When electrons in Sr2ScInS5 (Cmc21) is calculated with HSE06 with spin–orbit coupling, the absolute Seebeck coefficient S(T = 600 K) at doping level N = 1e+18 cm⁻³ is -548 uV/K, the absolute Seebeck coefficient S(T = 600 K) at doping level N = 1e+19 cm⁻³ is -352 uV/K, the absolute Seebeck coefficient S(T = 600 K) at doping level N = 1e+20 cm⁻³ is -171 uV/K and the absolute Seebeck coefficient S(T = 600 K) at doping level N = 1e+21 cm⁻³ is -45 uV/K.
We ran HSE06 with spin–orbit coupling on holes in MgMoO4 (#15) and found that its absolute Seebeck coefficient S(T = 600 K) at doping level N = 1e+18 cm⁻³ is 684 uV/K, its absolute Seebeck coefficient S(T = 600 K) at doping level N = 1e+19 cm⁻³ is 486 uV/K, its absolute Seebeck coefficient S(T = 600 K) at doping level N = 1e+20 cm⁻³ is 289 uV/K and its absolute Seebeck coefficient S(T = 600 K) at doping level N = 1e+21 cm⁻³ is 113 uV/K.
When negative charge carriers (e⁻) in chopinite Mg3(PO4)2 is calculated with r²SCAN with spin–orbit coupling, the absolute Seebeck coefficient S(T = 600 K) at doping level N = 1e+18 cm⁻³ is -487 uV/K, the absolute Seebeck coefficient S(T = 600 K) at doping level N = 1e+19 cm⁻³ is -292 uV/K and the absolute Seebeck coefficient S(T = 600 K) at doping level N = 1e+20 cm⁻³ is -120 uV/K.
We ran HSE06 hybrid DFT on negative charge carriers (e⁻) in Nd4O4Se3 (#38) and found that its absolute Seebeck coefficient S(T = 600 K) at doping level N = 1e+18 cm⁻³ is -570 uV/K, its absolute Seebeck coefficient S(T = 600 K) at doping level N = 1e+19 cm⁻³ is -374 uV/K, its absolute Seebeck coefficient S(T = 600 K) at doping level N = 1e+20 cm⁻³ is -195 uV/K and its absolute Seebeck coefficient S(T = 600 K) at doping level N = 1e+21 cm⁻³ is -63 uV/K.
We ran r²SCAN with spin–orbit coupling on holes in Lu2Zr2O7 (#12) and found that its absolute Seebeck coefficient S(T = 600 K) at doping level N = 1e+18 cm⁻³ is 794 uV/K, its absolute Seebeck coefficient S(T = 600 K) at doping level N = 1e+19 cm⁻³ is 596 uV/K, its absolute Seebeck coefficient S(T = 600 K) at doping level N = 1e+20 cm⁻³ is 398 uV/K and its absolute Seebeck coefficient S(T = 600 K) at doping level N = 1e+21 cm⁻³ is 207 uV/K.
We ran r²SCAN with spin–orbit coupling on holes in DyPt3B (#99) (remark: The undoped crystal's own electrons and holes change the coefficient by 10 μV/K or more up to 10²¹ per cm³ at 300 K, up to 10²¹ at 600 K and up to 10²¹ at 900 K, and the second set's often at heavier doping and lower temperature too. Those values, of which some even have their sign reversed, hang on the overlap, and on giving electrons and holes the same relaxation time. r2SCAN can close a real gap. In the DFT code and without spin-orbit coupling, HSE06 gives these bands no gap) and found that its absolute Seebeck coefficient S(T = 600 K) at doping level N = 1e+18 cm⁻³ is -1 uV/K, its absolute Seebeck coefficient S(T = 600 K) at doping level N = 1e+19 cm⁻³ is -1 uV/K, its absolute Seebeck coefficient S(T = 600 K) at doping level N = 1e+20 cm⁻³ is 0 uV/K and its absolute Seebeck coefficient S(T = 600 K) at doping level N = 1e+21 cm⁻³ is 4 uV/K.
We ran r²SCAN with spin–orbit coupling on negative charge carriers (e⁻) in BaAu2SnS4 (#20) (remark: The undoped crystal's own electrons and holes change the coefficient by 10 μV/K or more up to 10¹⁸ per cm³ at 900 K, and the second set's often at heavier doping and lower temperature too. Those values hang on the gap, and on giving electrons and holes the same relaxation time. r2SCAN usually makes a gap too narrow. HSE06 gives these bands a gap of 1.40 eV) and found that its absolute Seebeck coefficient S(T = 600 K) at doping level N = 1e+18 cm⁻³ is -470 uV/K, its absolute Seebeck coefficient S(T = 600 K) at doping level N = 1e+19 cm⁻³ is -276 uV/K, its absolute Seebeck coefficient S(T = 600 K) at doping level N = 1e+20 cm⁻³ is -113 uV/K and its absolute Seebeck coefficient S(T = 600 K) at doping level N = 1e+21 cm⁻³ is -39 uV/K.
We ran r²SCAN with spin–orbit coupling on negative charge carriers (e⁻) in InGa2AlS6 (#15) and found that its absolute Seebeck coefficient S(T = 600 K) at doping level N = 1e+18 cm⁻³ is -497 uV/K, its absolute Seebeck coefficient S(T = 600 K) at doping level N = 1e+19 cm⁻³ is -309 uV/K, its absolute Seebeck coefficient S(T = 600 K) at doping level N = 1e+20 cm⁻³ is -161 uV/K and its absolute Seebeck coefficient S(T = 600 K) at doping level N = 1e+21 cm⁻³ is -60 uV/K.
We ran HSE06 with spin–orbit coupling on holes in Te3Se4 (#12) and found that its absolute Seebeck coefficient S(T = 600 K) at doping level N = 1e+18 cm⁻³ is 3 uV/K, its absolute Seebeck coefficient S(T = 600 K) at doping level N = 1e+19 cm⁻³ is 3 uV/K, its absolute Seebeck coefficient S(T = 600 K) at doping level N = 1e+20 cm⁻³ is 2 uV/K and its absolute Seebeck coefficient S(T = 600 K) at doping level N = 1e+21 cm⁻³ is -6 uV/K.
We ran r²SCAN with spin–orbit coupling on negative charge carriers (e⁻) in PbTaF7 (#11) and found that its absolute Seebeck coefficient S(T = 600 K) at doping level N = 1e+18 cm⁻³ is -708 uV/K, its absolute Seebeck coefficient S(T = 600 K) at doping level N = 1e+19 cm⁻³ is -510 uV/K, its absolute Seebeck coefficient S(T = 600 K) at doping level N = 1e+20 cm⁻³ is -313 uV/K and its absolute Seebeck coefficient S(T = 600 K) at doping level N = 1e+21 cm⁻³ is -128 uV/K.
We ran HSE06 with spin–orbit coupling on holes in ZnGeAsP (#9) and found that its absolute Seebeck coefficient S(T = 600 K) at doping level N = 1e+18 cm⁻³ is 561 uV/K, its absolute Seebeck coefficient S(T = 600 K) at doping level N = 1e+19 cm⁻³ is 368 uV/K, its absolute Seebeck coefficient S(T = 600 K) at doping level N = 1e+20 cm⁻³ is 198 uV/K and its absolute Seebeck coefficient S(T = 600 K) at doping level N = 1e+21 cm⁻³ is 78 uV/K.
We ran HSE06 with spin–orbit coupling on negative charge carriers (e⁻) in CaZn(CO3)2 (#148) and found that its absolute Seebeck coefficient S(T = 600 K) at doping level N = 1e+18 cm⁻³ is -594 uV/K, its absolute Seebeck coefficient S(T = 600 K) at doping level N = 1e+19 cm⁻³ is -396 uV/K, its absolute Seebeck coefficient S(T = 600 K) at doping level N = 1e+20 cm⁻³ is -206 uV/K and its absolute Seebeck coefficient S(T = 600 K) at doping level N = 1e+21 cm⁻³ is -64 uV/K.
When holes in CaIn2F8 (#12) is calculated with r²SCAN with spin–orbit coupling (remark: The holes are so heavy that they may hop rather than move in bands, which the calculation assumes), the absolute Seebeck coefficient S(T = 600 K) at doping level N = 1e+18 cm⁻³ is 886 uV/K, the absolute Seebeck coefficient S(T = 600 K) at doping level N = 1e+19 cm⁻³ is 688 uV/K, the absolute Seebeck coefficient S(T = 600 K) at doping level N = 1e+20 cm⁻³ is 489 uV/K and the absolute Seebeck coefficient S(T = 600 K) at doping level N = 1e+21 cm⁻³ is 291 uV/K.
We ran HSE06 with spin–orbit coupling on holes in InGeO3 (#15) and found that its absolute Seebeck coefficient S(T = 600 K) at doping level N = 1e+18 cm⁻³ is 729 uV/K, its absolute Seebeck coefficient S(T = 600 K) at doping level N = 1e+19 cm⁻³ is 531 uV/K, its absolute Seebeck coefficient S(T = 600 K) at doping level N = 1e+20 cm⁻³ is 335 uV/K and its absolute Seebeck coefficient S(T = 600 K) at doping level N = 1e+21 cm⁻³ is 152 uV/K.
We ran r²SCAN with spin–orbit coupling on holes in α-BaAl2Ge2 (remark: The undoped crystal's own electrons and holes change the coefficient by 10 μV/K or more up to 10²⁰ per cm³ at 300 K, up to 10²⁰ at 600 K and up to 10²⁰ at 900 K, and the second set's often at heavier doping and lower temperature too. Those values, of which some even have their sign reversed, hang on the overlap, and on giving electrons and holes the same relaxation time. r2SCAN can close a real gap. HSE06 gives these bands no gap) and found that its absolute Seebeck coefficient S(T = 600 K) at doping level N = 1e+18 cm⁻³ is -25 uV/K, its absolute Seebeck coefficient S(T = 600 K) at doping level N = 1e+19 cm⁻³ is -22 uV/K, its absolute Seebeck coefficient S(T = 600 K) at doping level N = 1e+20 cm⁻³ is 12 uV/K and its absolute Seebeck coefficient S(T = 600 K) at doping level N = 1e+21 cm⁻³ is 54 uV/K.
When holes in wolframite-type ZnWO4 is calculated with HSE06 with spin–orbit coupling, the absolute Seebeck coefficient S(T = 600 K) at doping level N = 1e+18 cm⁻³ is 812 uV/K, the absolute Seebeck coefficient S(T = 600 K) at doping level N = 1e+19 cm⁻³ is 614 uV/K, the absolute Seebeck coefficient S(T = 600 K) at doping level N = 1e+20 cm⁻³ is 416 uV/K and the absolute Seebeck coefficient S(T = 600 K) at doping level N = 1e+21 cm⁻³ is 219 uV/K.